At the r2SCAN level, LaFe₂Ga₉ (space group #191) shows a max. atomic-sphere spin moment ms of 1.20 μB.
According to r2SCAN, the Re-C pair (Re_Mo–C_S) in 2H-MoS₂ (remark: the donor level of Re_Mo is probably too deep) has a pairing energy for C_S[0] + Re_Mo[1+] → (C_S–Re_Mo)[1+] (energy released on pairing) of 0.23 eV, a pairing energy for C_S[1-] + Re_Mo[1+] → (C_S–Re_Mo)[0] (energy released on pairing) of 0.69 eV and a pairing energy for C_S[1-] + Re_Mo[0] → (C_S–Re_Mo)[1-] (energy released on pairing) of 0.89 eV.
According to SevenNet-0 (machine-learned potential), KF2H (space group R-3m) has an enthalpy of formation of -2.29 eV/atom. In the lab, KF2H (I4/mcm) shows a formation enthalpy of -927.7 kJ/mol (298.15 K).
According to r2SCAN+rVV10 shifted to the HSE06 gap, Na₃Pm₂AcS₆ (space group #12) has a refractive index along c* at a wavelength of 589 nm of 2.24, an index of refraction along b at a wavelength of 589 nm of 2.37 and an index of refraction along a at a wavelength of 589 nm of 2.37.
According to RPBE, D022 NbAl₃ (space group #139) has an enthalpy of formation of -0.42 eV/atom.
At the LAK level, Ni₃AgSn₂Sb (space group #8) shows a DOS within ~0.2 eV of EF of 0.402 states/eV per atom.
According to HSE06, CuMnSb2Se5 (space group Cmc21) has a computed band gap in one spin channel of 1.27 eV.
According to r2SCAN+rVV10, C₃₀H₂₄N₄ (space group #2) has an energy above hull (E_hull) of 194 meV atom⁻¹, an atomisation energy per atom of 5.26 eV/atom and a mass density of 1.37 g cm⁻³.
At the HSE06 level, Al2SbAs (space group R3m) shows a computed direct band gap of 1.19 eV.
At the r2SCAN with HSE06 band edges level, Y-site Mg (Mg_Y) in Y₂O₂Te (space group #139) (remark: further charges may be stable) shows a no. of unpaired electrons for defect charge 0 of 1 and a no. of unpaired electrons for defect charge -1 of 0.00.
According to PBEsol, K2Mg2PBi (space group P4mm) has an elastic stiffness constant C33 of 38.25 GPa, an elastic stiffness constant C44 of 12.93 GPa, an isotropic Poisson ratio (VRH) of 0.224, a speed of sound (longitudinal, polycrystalline) of 3.705 km s⁻¹, an isotropic aggregate VS of 2.210 km s⁻¹ and a Debye temperature (elastic) of 238.0 K.
At the PBEsol+DMFT level, Fe₃Rh₂PtNi₂ (space group #8) shows a largest local d moment surviving at long times in the paramagnet of 2.561 μB and a maximum instantaneous local moment of a d shell of 2.798 μB.
At the r2SCAN level, TaW (space group Imma) shows a bulk modulus K of 255 GPa.
At the r2SCAN+U and HSE06 level, CrMoO3 (space group R-3) shows a highest LO frequency of the IR-active modes of 696 cm-1.
According to HSE06+BSE, quartz (SiO₂) (space group #154) (at 4.5 GPa) has an EB of the lowest-lying direct exciton of 1.046 eV and a real part of the complex refractive index at 589 nm with excitonic effects of 1.639. In experiments on SiO2 (quartz, P3121) at ambient pressure, the refractive index is 1.553 (at 589.3 nm, 293 K). In experiments on SiO2 (α-quartz, P3121) at ambient pressure, the exciton binding energy is 0.6 eV (single crystal, approximate, absorption edge minus first exciton peak).
At the r2SCAN level, Ru₂Si₃ (space group #60) shows an enthalpy of formation of -0.62 eV/atom.
According to r2SCAN, Zr₆MoSb₂ (space group #189) has an enthalpy of formation of -0.50 eV/atom.
According to r2SCAN+rVV10 with HSE06 band edges, P63/mmc Ti2AlN(0001) on C2/c ZnSiO3(100) (remark: this method failed a lab check: a barrier's change between two metals on one substrate) has an n-SBH of 0.52 eV and a p-SBH of 5.03 eV.
At the r2SCAN level, CeCuAl₃ (space group #107) shows a magnetic moment of 0.00 μB/atom.
At the DD-r2SCANH+SOC level, Hg₂Zn₅S₇ (space group #119) shows a computed energy gap of 2.09 eV.
At the r2SCAN level, 9R-BaRuO3 (space group R-3m) (-1% biaxial strain in the (0001) plane) shows a lattice parameter along the a axis of 5.696 Å, a lattice parameter c of 21.70 Å, a mass density of 7.019 g cm⁻³, a mean nearest-neighbour (NN) spacing of 2.160 Å, a smallest first-neighbour distance of ruthenium of 1.970 Å and a maximum first-shell bond length around ruthenium of 2.006 Å. Experimentally, unstrained BaRuO3 (9R, R-3m) has a = 5.747, c = 21.602 Å.
According to r2SCAN, Au₂PbBi (space group #38) has an electronic DOS at the Fermi energy of 0.42 per eV per atom.
According to r2SCAN+rVV10, SrMg₂Br₆ (space group #162) has an electric field gradient Vzz at Sr of -0.92 ×10²¹ V/m², a Sr-site field-gradient asymmetry parameter of 0.00, a magnitude of the Sr quadrupole coupling constant of 6.81 MHz, a highest Sr NQR frequency of 1.13 MHz, an electric field gradient Vzz at Mg of 0.02 ×10²¹ V/m² and a Mg-site field-gradient asymmetry parameter of 0.00.
According to r2SCAN, Mg₂Hf₃Ag₂ (space group #65) has an Im ε_inter at ħω = 3 eV of 11 and an Im ε_inter at ħω = 5 eV of 4.3.